Sr3HoRhO6 (R-3c) by r²SCAN => number of 5d electrons per holmium atom in filled states 1.3, occupied Ho 5d band center relative to the valence band maximum -3.43 eV, number of 4d electrons per rhodium atom in filled states 7.3, occupied Rh 4d band center relative to the valence band maximum -2.38 eV, number of 2p electrons per oxygen atom in filled states 5.1, occupied O 2p band center relative to the valence band maximum -2.94 eV
Cmme Pb2OClF(001) on R-3c Al2O3(01-12) by r2SCAN+rVV10 => work of interfacial separation 1.04 J m-2, minimum interfacial distance 1.78 Å, interface dipole Δ -0.493 eV
BiTh2N2 (I4/mmm) by r²SCAN => width of the energy range where the principal components of Re ε differ in sign 1.33 eV, average interband ε₂ between 800 and 2500 nm 1.6
YPtAu (Cmcm) by r²SCAN => reflectance trough wavelength 630 nm, reflectivity at the dip 43 %
KInP2S7 (C2) by r²SCAN => refractive index n for polarisation along θ = 3° from z, φ = 180° from x 1.947, n (E ∥ b) 2.171, refractive index n for polarisation along θ = 87° from z, φ = 0° from x 2.243
LaCrTe3 (Pnma) by r2SCAN+rVV10 shifted to the HSE06 gap => refractive index along the a axis at 589 nm 3.76, nb(589 nm) 3.53, refractive index along the c axis at 589 nm 3.75
YIrAl (P-62m) by r2SCAN, with independent particles => Im(ñ) of the film at 193 nm 1.98, Re(ñ) of the film at 193 nm 1.40
Yb6RuO12 (R-3) by r²SCAN => Fermi-level DOS projected onto Yb 5d orbitals (per eV per Yb atom) 0.021, Fermi-level DOS projected onto Yb 4f orbitals (per eV per Yb atom) 0.86, Fermi-level DOS projected onto Ru 4d orbitals (per eV per Ru atom) 0.25, Fermi-level DOS projected onto O 2p orbitals (per eV per O atom) 0.27
BiP3O9 (P21/c) by HSE => computed electronic band gap 6.21 eV
CoNiP (P4/nmm) by HSE (remark: doubtful: the average over energy may be far from the value at the Fermi level itself, and can even change the other way) => electronic DOS in a window of about ±0.4 eV centered on the Fermi energy 0.188 states/eV per atom
Co in place of Ni at the interface of NiGe(101) on Ge(111), 1.79×10¹⁴ per cm² by r²SCAN (remark: an idealized interface; this method failed its lab check) => E(Ge site, interior of Ge) − E(main interface site) 2.01 eV, ΔE (substituting for Ni in NiGe atomic layer 2, relative to the main interface site) 0.00 eV, dopant energy on the Ni sublattice deep inside NiGe, relative to the primary interface site 0.16 eV
HfZr3VN5 (I4mm), (110) face, slab thickness = 9.0 Å by PBEsol+DMFT (remark: not the ground state) => computed electronic band gap 0.00 eV